Computed values

Compound, Space group, Theory, Principal EFG component V_zz at the Ag site [×10²¹ V/m²], Asymmetry parameter of the electric field gradient at Ag, Principal EFG component V_zz at the C site [×10²¹ V/m²], Asymmetry parameter of the electric field gradient at C
AgY4C2, "Cmcm, no. 63", r2SCAN, -4.30, 0.71, -0.41, 0.46